Calculated properties

With r2SCAN meta-GGA, we obtain for rhombohedral BaGaRhZn (R3m) an unscreened free-carrier plasma energy ħω_p of 4.39 eV, a minimum unscreened ħω_p over polarizations of 2.43 eV, a lowest-energy plasmon of 10.40 eV, a −ε1/ε2 at 633 nm of 0.29, a solar absorptance αs (opaque) of 41 % and a fraction of daylight transmitted by a 10-nm-thick film of 39 %. Calculations on monoclinic Au4Pd3Pt2 (C2/m) with r2SCAN meta-GGA yield an unscreened free-carrier plasma energy ħω_p of 5.37 eV, a minimum unscreened ħω_p over polarizations of 4.63 eV, a −ε1/ε2 at 633 nm of 0.62, a solar absorptance αs (opaque) of 30 %, a fraction of daylight transmitted by a 10-nm-thick film of 26 % and a width of the hyperbolic region of 0.00 eV.